When ZrGeTe3Se (Cmc21) is calculated with HSE06 + SOC, the Seebeck coefficient at zero doping and 600 K with 1/τ(E) ∝ DOS(E) is 376 μV/K and the Seebeck coefficient at zero doping and 900 K with 1/τ(E) ∝ DOS(E) is 252 μV/K. When CaSn2Se3 (Immm) is calculated with HSE06 + SOC, the Seebeck coefficient at zero doping and 600 K with 1/τ(E) ∝ DOS(E) is 351 μV/K and the Seebeck coefficient at zero doping and 900 K with 1/τ(E) ∝ DOS(E) is 262 μV/K. We ran r²SCAN + SOC on Sr3Mg2Cu2Sb4 (P-3m1) (remark: The undoped crystal's own electrons and holes change the coefficient by 10 μV/K or more up to 10¹⁸ per cm³ at 600 K and up to 10¹⁹ at 900 K, and the second set's often at heavier doping and lower temperature too. Those values hang on the gap, and on giving electrons and holes the same relaxation time. r2SCAN usually makes a gap too narrow. HSE06 gives these bands a gap of 0.60 eV) and found that its Seebeck coefficient at zero doping and 300 K with 1/τ(E) ∝ DOS(E) is 574 μV/K, its Seebeck coefficient at zero doping and 600 K with 1/τ(E) ∝ DOS(E) is 297 μV/K and its Seebeck coefficient at zero doping and 900 K with 1/τ(E) ∝ DOS(E) is 206 μV/K. We ran HSE06 + SOC on orthorhombic Hg2ZnS3 (mercury zinc sulfide) (Cmc21, No. 36) and found that its Seebeck coefficient at zero doping and 900 K with 1/τ(E) ∝ DOS(E) is -686 μV/K. When tetragonal AgHg2AlTe4 (silver mercury aluminum telluride) (I-42m, No. 121) is calculated with HSE06 + SOC, the Seebeck coefficient at zero doping and 600 K with 1/τ(E) ∝ DOS(E) is -601 μV/K and the Seebeck coefficient at zero doping and 900 K with 1/τ(E) ∝ DOS(E) is -394 μV/K. We ran r²SCAN + SOC on tetragonal La2Cu2O2TeSe (P4mm, No. 99) and found that its Seebeck coefficient at zero doping and 900 K with 1/τ(E) ∝ DOS(E) is -281 μV/K. We ran HSE06 + SOC on ZnSe (Fm-3m) and found that its Seebeck coefficient at zero doping and 300 K with 1/τ(E) ∝ DOS(E) is -106 μV/K, its Seebeck coefficient at zero doping and 600 K with 1/τ(E) ∝ DOS(E) is -77 μV/K and its Seebeck coefficient at zero doping and 900 K with 1/τ(E) ∝ DOS(E) is -67 μV/K. When Li3N (P6/mmm) is calculated with r²SCAN + SOC, the Seebeck coefficient at zero doping and 900 K with 1/τ(E) ∝ DOS(E) is -814 μV/K. When monoclinic La2AgP2O (C2/m, No. 12) is calculated with HSE06 + SOC, the Seebeck coefficient at zero doping and 300 K with 1/τ(E) ∝ DOS(E) is -195 μV/K, the Seebeck coefficient at zero doping and 600 K with 1/τ(E) ∝ DOS(E) is 4 μV/K and the Seebeck coefficient at zero doping and 900 K with 1/τ(E) ∝ DOS(E) is 45 μV/K. We ran HSE06 + SOC on hexagonal ScAgSn intermetallic (P-62m, No. 189) and found that its Seebeck coefficient at zero doping and 300 K with 1/τ(E) ∝ DOS(E) is -14 μV/K, its Seebeck coefficient at zero doping and 600 K with 1/τ(E) ∝ DOS(E) is -11 μV/K and its Seebeck coefficient at zero doping and 900 K with 1/τ(E) ∝ DOS(E) is 2 μV/K. We ran r²SCAN + SOC on monoclinic TmP5 (thulium phosphide) (P21/m, No. 11) (remark: The undoped crystal's own electrons and holes change the coefficient by 10 μV/K or more up to 10¹⁹ per cm³ at 600 K and up to 10²⁰ at 900 K, and the second set's often at heavier doping and lower temperature too. Those values, of which some even have their sign reversed, hang on the gap, and on giving electrons and holes the same relaxation time. r2SCAN usually makes a gap too narrow. In the DFT code and without spin-orbit coupling, HSE06 gives these bands a gap of 0.69 eV) and found that its Seebeck coefficient at zero doping and 300 K with 1/τ(E) ∝ DOS(E) is -168 μV/K, its Seebeck coefficient at zero doping and 600 K with 1/τ(E) ∝ DOS(E) is -189 μV/K and its Seebeck coefficient at zero doping and 900 K with 1/τ(E) ∝ DOS(E) is -190 μV/K. When orthorhombic SrCuScSeS2 (Cmcm, No. 63) is calculated with r²SCAN + SOC (remark: The undoped crystal's own electrons and holes change the coefficient by 10 μV/K or more up to 10¹⁸ per cm³ at 900 K, and the second set's often at heavier doping and lower temperature too. Those values hang on the gap, and on giving electrons and holes the same relaxation time. r2SCAN usually makes a gap too narrow. HSE06 gives these bands a gap of 1.68 eV), the Seebeck coefficient at zero doping and 600 K with 1/τ(E) ∝ DOS(E) is -90 μV/K and the Seebeck coefficient at zero doping and 900 K with 1/τ(E) ∝ DOS(E) is -120 μV/K. We ran HSE06 + SOC on CuGa3As2Te2 (P-4m2) and found that its Seebeck coefficient at zero doping and 600 K with 1/τ(E) ∝ DOS(E) is -546 μV/K and its Seebeck coefficient at zero doping and 900 K with 1/τ(E) ∝ DOS(E) is -405 μV/K. We ran HSE06 + SOC on rhombohedral SnP2Se3S3 (R3, No. 146) and found that its Seebeck coefficient at zero doping and 900 K with 1/τ(E) ∝ DOS(E) is -768 μV/K. We ran r²SCAN + SOC on monoclinic AsP3 (Cm, No. 8) (remark: The undoped crystal's own electrons and holes change the coefficient by 10 μV/K or more up to 10¹⁹ per cm³ at 300 K, up to 10²⁰ at 600 K and up to 10²⁰ at 900 K, and the second set's often at heavier doping and lower temperature too. Those values, of which some even have their sign reversed, hang on the gap, and on giving electrons and holes the same relaxation time. r2SCAN usually makes a gap too narrow. HSE06 gives these bands a gap of 0.55 eV) and found that its Seebeck coefficient at zero doping and 300 K with 1/τ(E) ∝ DOS(E) is -173 μV/K, its Seebeck coefficient at zero doping and 600 K with 1/τ(E) ∝ DOS(E) is -63 μV/K and its Seebeck coefficient at zero doping and 900 K with 1/τ(E) ∝ DOS(E) is -28 μV/K. When hexagonal ScAuSi (scandium gold silicide) (P-6m2, No. 187) is calculated with HSE06 + SOC, the Seebeck coefficient at zero doping and 300 K with 1/τ(E) ∝ DOS(E) is 54 μV/K, the Seebeck coefficient at zero doping and 600 K with 1/τ(E) ∝ DOS(E) is 89 μV/K and the Seebeck coefficient at zero doping and 900 K with 1/τ(E) ∝ DOS(E) is 78 μV/K. When cubic La3Cu3Sb4 (lanthanum copper antimonide) (I-43d, No. 220) is calculated with r²SCAN + SOC (remark: The undoped crystal's own electrons and holes change the coefficient by 10 μV/K or more up to 10¹⁹ per cm³ at 600 K and up to 10²⁰ at 900 K, and the second set's often at heavier doping and lower temperature too. Those values, of which some even have their sign reversed, hang on the gap, and on giving electrons and holes the same relaxation time. r2SCAN usually makes a gap too narrow. HSE06 gives these bands a gap of 0.40 eV), the Seebeck coefficient at zero doping and 300 K with 1/τ(E) ∝ DOS(E) is -525 μV/K, the Seebeck coefficient at zero doping and 600 K with 1/τ(E) ∝ DOS(E) is -283 μV/K and the Seebeck coefficient at zero doping and 900 K with 1/τ(E) ∝ DOS(E) is -196 μV/K. We ran r²SCAN + SOC on tetragonal CuIn2PSe2 (I-4m2, No. 119) (remark: The undoped crystal's own electrons and holes change the coefficient by 10 μV/K or more up to 10¹⁸ per cm³ at 300 K, up to 10¹⁹ at 600 K and up to 10²⁰ at 900 K, and the second set's often at heavier doping and lower temperature too. Those values, of which some even have their sign reversed, hang on the gap, and on giving electrons and holes the same relaxation time. r2SCAN usually makes a gap too narrow) and found that its Seebeck coefficient at zero doping and 900 K with 1/τ(E) ∝ DOS(E) is -50 μV/K. We ran r²SCAN + SOC on trigonal WMo3Se4S4 (P3m1, No. 156) (remark: The undoped crystal's own electrons and holes change the coefficient by 10 μV/K or more up to 10¹⁸ per cm³ at 600 K and up to 10¹⁹ at 900 K, and the second set's often at heavier doping and lower temperature too. Those values hang on the gap, and on giving electrons and holes the same relaxation time. r2SCAN usually makes a gap too narrow. HSE06 gives these bands a gap of 0.90 eV) and found that its Seebeck coefficient at zero doping and 600 K with 1/τ(E) ∝ DOS(E) is -157 μV/K and its Seebeck coefficient at zero doping and 900 K with 1/τ(E) ∝ DOS(E) is -169 μV/K. When cubic Ca3PN (Pm-3m, No. 221) is calculated with HSE06 + SOC, the Seebeck coefficient at zero doping and 900 K with 1/τ(E) ∝ DOS(E) is -238 μV/K. When TlSe-type TlS is calculated with r²SCAN + SOC (remark: The undoped crystal's own electrons and holes change the coefficient by 10 μV/K or more up to 10¹⁸ per cm³ at 600 K and up to 10¹⁹ at 900 K, and the second set's often at heavier doping and lower temperature too. Those values, of which some even have their sign reversed, hang on the gap, and on giving electrons and holes the same relaxation time. r2SCAN usually makes a gap too narrow. HSE06 gives these bands a gap of 1.04 eV), the Seebeck coefficient at zero doping and 300 K with 1/τ(E) ∝ DOS(E) is 58 μV/K, the Seebeck coefficient at zero doping and 600 K with 1/τ(E) ∝ DOS(E) is 58 μV/K and the Seebeck coefficient at zero doping and 900 K with 1/τ(E) ∝ DOS(E) is 67 μV/K. We ran r²SCAN + SOC on vacancy-ordered double perovskite Cs2SnI6 (remark: The undoped crystal's own electrons and holes change the coefficient by 10 μV/K or more up to 10¹⁸ per cm³ at 300 K, up to 10¹⁹ at 600 K and up to 10²⁰ at 900 K, and the second set's often at heavier doping and lower temperature too. Those values, of which some even have their sign reversed, hang on the gap, and on giving electrons and holes the same relaxation time. r2SCAN usually makes a gap too narrow. HSE06 gives these bands a gap of 0.64 eV) and found that its Seebeck coefficient at zero doping and 300 K with 1/τ(E) ∝ DOS(E) is -370 μV/K, its Seebeck coefficient at zero doping and 600 K with 1/τ(E) ∝ DOS(E) is -208 μV/K and its Seebeck coefficient at zero doping and 900 K with 1/τ(E) ∝ DOS(E) is -154 μV/K. We ran HSE06 + SOC on orthorhombic Sr2ZnP2 (strontium zinc phosphide) (Cmc21, No. 36) and found that its Seebeck coefficient at zero doping and 900 K with 1/τ(E) ∝ DOS(E) is -366 μV/K. We ran HSE06 + SOC on cubic Pd3TlH (palladium thallium hydride) (Pm-3m, No. 221) and found that its Seebeck coefficient at zero doping and 300 K with 1/τ(E) ∝ DOS(E) is 6 μV/K, its Seebeck coefficient at zero doping and 600 K with 1/τ(E) ∝ DOS(E) is 12 μV/K and its Seebeck coefficient at zero doping and 900 K with 1/τ(E) ∝ DOS(E) is 17 μV/K.